First-principles data

Formula; Symmetry; Functional; Volume [Å3/atom]
LiScAgGa; I-4m2; r2SCAN; 16.5